Calculated properties

- Nb4C2SbP in P-6m2, no. 187: r²SCAN D(EF) with spin-orbit interaction 0.46 per eV per atom